Computed values

With HSE, we obtain for CaCd2Br6 [C2/m] a computed minimum vertical gap between the valence and conduction bands of 4.28 eV and a computed E_g (with SOC) of 4.13 eV.